Crystal	Space group	Method	Unit-cell volume [Å³]	Number of atoms in the cell	Volume per atom [Å³]
cubic CLu3Pb	Pm-3m	DFT-PBEsol	105.1	5	21.02